We ran r2SCAN+rVV10 on vacancy-ordered double perovskite Cs2TeI6 and found that its volume of the unit cell (36 atoms) is 1595 Å³ and its volume per atom is 44.30 Å³.
When trigonal AlGaBP3 (P3m1) is calculated with rSCAN, the unit cell volume is 105.5 Å³ and the number of atoms in the cell is 6.
We ran PBE on Ag2CuSn (Pmn21) and found that its unit cell volume is 142.9 Å³, its number of formula units Z is 2 and its volume per atom is 17.87 Å³.
We ran PBEsol on tetragonal PtMg2BaSi (I4mm) and found that its unit cell volume is 228.7 Å³ and its number of atoms in the cell is 10.
We ran PBEsol on Mo5B2Si T2 phase and found that its volume of the conventional unit cell (Z = 4) is 396.5 Å³.
When Ti3Au3Zn3AlGa2 (P-1) is calculated with r2SCAN+D3(BJ)-ATM, the conventional cell volume (12 atoms) is 185.5 Å³.
When triclinic Ti3HfCa4Si4O20 (P-1) is calculated with PBE0, the unit cell volume is 377.0 Å³, the number of atoms in the cell is 32 and the volume per atom is 11.78 Å³.
When orthorhombic PdK2ICl3 (Amm2) is calculated with r2SCAN+rVV10, the unit cell volume (Z = 2) is 423.8 Å³.
When rhombohedral Ba2AsCl (R-3m) is calculated with PET-OMAD-S (machine-learned potential), the volume of the unit cell (hexagonal axes, Z = 3) is 425.1 Å³.
When monoclinic NpTl2I4Br2 (C2/m) is calculated with r2SCAN+U, the cell volume is 751.0 Å³, the number of formula units Z is 2 and the volume per atom is 41.72 Å³.
We ran r2SCAN on AgCuZnBr4 (I-4) and found that its cell volume V (14 atoms) is 387.0 Å³.
When Ga2Al3As5 (I-4m2) is calculated with GFN1-xTB (tight binding), the unit cell volume is 451.9 Å³ and the number of formula units Z is 2.
When monoclinic TaGa2O3 (P21/c) is calculated with r2SCAN, the unit cell volume (24 atoms) is 330.7 Å³.
When orthorhombic VZrB4 (Immm) is calculated with HISS, the volume of the conventional unit cell (Z = 2) is 107.2 Å³ and the volume per atom is 8.933 Å³.
We ran BLYP on tetragonal InBa3S4Cl (I4/mcm) and found that its volume of the conventional unit cell (36 atoms) is 1107 Å³.
When HgCdO2 (R-3m) is calculated with HSE06, the conventional cell volume (hexagonal axes, 12 atoms) is 199.6 Å³.
When trigonal In4Se3S (P3m1) is calculated with PBE+D3(BJ), the volume of the unit cell is 229.7 Å³ and the number of formula units Z is 1.
When tetragonal HgK2GeS4 (I-42m) is calculated with r2SCAN, the unit cell volume is 398.9 Å³ and the number of atoms in the cell is 16.
When ScY2AlN4 (P-42m) is calculated with SevenNet-l3i5+D3(BJ) (machine-learned potential), the conventional cell volume is 120.2 Å³, the number of formula units Z is 1 and the volume per atom is 15.02 Å³.
We ran HISS on Lu5In (P4/mmm) and found that its cell volume V (6 atoms) is 175.4 Å³ and its volume per atom is 29.23 Å³.
We ran PBE on hexagonal Al3In6Co3Ge (P63/mmc) and found that its unit-cell volume is 468.0 Å³ and its number of formula units Z is 2.
We ran r2SCAN+U+rVV10 on TlFeF4 (P4/mbm) and found that its volume of the unit cell is 179.8 Å³ and its number of atoms in the cell is 12.
When trigonal PtTiRb4F12 (P-3m1) is calculated with PET-MAD-S 1.6+D3(BJ) (machine-learned potential), the unit cell volume is 283.0 Å³ and the number of formula units Z is 1.
We ran HSE06 on orthorhombic Nb2Ta2AsSb3 (Pmm2) and found that its unit cell volume is 159.8 Å³, its number of formula units Z is 1 and its volume per atom is 19.98 Å³.
We ran EAM (force field) on Ti3MoAlCo (Amm2) and found that its unit cell volume is 389.7 Å³, its number of formula units Z is 4 and its volume per atom is 16.24 Å³.
When monoclinic MoWS4 (Cm) is calculated with r2SCAN+rVV10, the unit cell volume (12 atoms) is 217.0 Å³.
When trigonal ZnHgCd2Te4 (P3m1) is calculated with Stillinger-Weber (force field), the unit-cell volume is 258.9 Å³ and the number of atoms in the cell is 8.
We ran HSE06 on rhombohedral Ge3Si5 (R3m) and found that its volume of the conventional unit cell (hexagonal axes) is 505.8 Å³ and its number of atoms in the cell is 24.
We ran HSE06 on tetragonal WTaGeSi3 (P4mm) and found that its cell volume is 85.74 Å³ and its number of atoms in the cell is 6.
We ran r2SCAN on rhombohedral ZnPb3STe3 (R3m) and found that its unit cell volume (hexagonal axes) is 879.2 Å³ and its number of formula units Z is 3.
We ran r2SCAN+U on Mn3V2O8 (Cmce) and found that its volume of the conventional unit cell is 618.8 Å³, its number of formula units Z is 4 and its volume per atom is 11.90 Å³.
When Ni3CuAl2 (Cmmm) is calculated with r2SCAN, the unit cell volume is 137.5 Å³ and the number of atoms in the cell is 12.